Simulation summary

HSE06 gives ScSeCl (P42/mmc) a calculated band-gap energy of 2.08 eV.
PET-OMat-S (machine-learned potential) predicts that MgLa2SiO6 (R-3) has a volume per atom of 11.3 Å³ per atom.
r2SCAN predicts that Mg3Ir3Zn2B (P-62m) has an elastic stiffness constant C11 of 283 GPa, an elastic stiffness constant C12 of 121 GPa, an elastic stiffness constant C13 of 80.3 GPa, an elastic stiffness constant C33 of 296 GPa and an elastic stiffness constant C44 of 78.6 GPa.
r2SCAN gives a dilute Ta solute on Nb's site in Nb4N5 (I4/m) a heat of solution ΔH_sol at the solubility limit of 0.35 eV and a solute misfit volume of 0.2 Å³ per solute atom.
r2SCAN+rVV10 with HSE06 band edges predicts that antisite indium on the phosphorus sublattice (InP) in Ba3In2P4 (C2/c) (8f site at (0.12, 0.33, 0.03)) (remark: further charges may be stable) has a charge-state transition level (0/−) referenced to the VBM of 0.79 eV, a charge-state transition level (0/−) under the CBM of 1.03 eV, a charge-state transition level (−/2−) referenced to the VBM of 1.57 eV and a charge-state transition level (−/2−) under the CBM of 0.25 eV.
vdW-DF-cx predicts that Zr2Mo2C3 (R-3m) (remark: doubtful: it includes the strain energy of another functional's geometry) has a ΔEf of -0.61 eV per atom.
r2SCAN gives BaMg4Zn (Pmma) a volume-specific absorption cross-section σ_abs/V of a small sphere in H₂O (400–700 nm) of 14 μm²/μm³ and a volume-specific absorption cross-section σ_abs/V of a small sphere in H₂O (700–1350 nm) of 4.5 μm²/μm³.
HSE06 predicts that Hf7AlN2 (Fm-3m) has a volume per atom of 17.7 Å³ per atom.
r2SCAN with HSE06 band edges predicts that interstitial lithium (Li(i)) in Ba2Ge (Pnma) has a charge-state transition level (+/0) referenced to the VBM of 0.31 eV and a charge-state transition level (+/0) under the CBM of 0.00 eV.
r2SCAN and r2SCAN+rVV10 gives BaAu2GeSe3S (P1) an electronic part of the relative permittivity (εel) of 7.08, an ionic dielectric constant of 5.65, a refractive index (RI) of 2.66, a birefringence Δn of 0.341, a reflectance R (hν < Eg) of 0.206 and an electronic polarizability of 34.3 Å³ per formula unit.
r2SCAN gives Fr2RbLaF6 (Fm-3m) an electron density-of-states effective mass of 0.44 mₑ, a Nc at 300 K of 7.4e+18 per cm³, an energy distance from the lowest conduction band to the next of 1.33 eV, a valence-band hole effective mass of 2.1 mₑ, a DOS effective mass m*_DOS (holes) of 24 mₑ and an effective DOS Nv (T = 300 K) of 2.9e+21 per cm³.
r2SCAN gives Sr2CuIn3 (Cm) a ΔEf of -0.45 eV per atom.